DFT results

[HSE06 with spin–orbit coupling] interface of Ga0.4375In0.5625As with In0.125Al0.8125Ga0.0625As0.5Sb0.5, (001) orientation, at the in-plane lattice constant of In0.625Al0.375As: conduction band lineup (In0.125Al0.8125Ga0.0625As0.5Sb0.5 measured from Ga0.4375In0.5625As) = 1.00 eV, valence band lineup (Ga0.4375In0.5625As measured from In0.125Al0.8125Ga0.0625As0.5Sb0.5) = -0.0191 eV, calculated band gap Eg of Ga0.4375In0.5625As = 0.540 eV, calculated band gap Eg of In0.125Al0.8125Ga0.0625As0.5Sb0.5 = 1.52 eV
[HSE06 with spin–orbit coupling] ZnS0.3125Se0.6875/Cd0.125Mg0.875S on Zn0.625Cd0.375S(001): conduction band lineup (Cd0.125Mg0.875S measured from ZnS0.3125Se0.6875) = 0.240 eV, valence band lineup (ZnS0.3125Se0.6875 measured from Cd0.125Mg0.875S) = 1.246 eV, calculated band gap Eg of ZnS0.3125Se0.6875 = 2.557 eV, calculated band gap Eg of Cd0.125Mg0.875S = 4.043 eV
[HSE06 with spin–orbit coupling] interface of In0.625Al0.1875Ga0.1875As with Al0.375In0.625As, (001) orientation, at the in-plane lattice constant of InP: conduction band lineup (Al0.375In0.625As measured from In0.625Al0.1875Ga0.1875As) = 0.218 eV, valence band lineup (In0.625Al0.1875Ga0.1875As measured from Al0.375In0.625As) = 0.0748 eV, calculated band gap Eg of In0.625Al0.1875Ga0.1875As = 0.856 eV, calculated band gap Eg of Al0.375In0.625As = 1.15 eV
[HSE06 with spin–orbit coupling] In0.0625Ga0.9375As0.6875P0.3125/AlAs0.75P0.125Sb0.125 on GaAs(001): conduction band lineup (AlAs0.75P0.125Sb0.125 measured from In0.0625Ga0.9375As0.6875P0.3125) = -0.066 eV, valence band lineup (In0.0625Ga0.9375As0.6875P0.3125 measured from AlAs0.75P0.125Sb0.125) = 0.236 eV, calculated band gap Eg of In0.0625Ga0.9375As0.6875P0.3125 = 1.474 eV, calculated band gap Eg of AlAs0.75P0.125Sb0.125 = 1.644 eV